Simulation summary

Crystal & Space group & System & Functional & Remark & Result \\
\hline
hexagonal lanthanum sesquioxide & No. 164 & vacancy on the lanthanum sublattice ($\mathrm{V_{La}}$) & hybrid DFT (HSE06) & the host may rearrange around v_La(0); the host may rearrange around v_La(-1) & transition level above valence band (0/-1) 1.08 eV; transition level below conduction band (0/-1) 4.23 eV \\
Sc$_{2}$RuCd$_{2}$ & No. 139 & same cell size and shape as Sc$_{2}$RuZn$_{2}$ & PET-OMat-S (machine-learned potential) & - & lowest optical phonon at the zone centre (negative if imaginary) 120.6 cm⁻¹ \\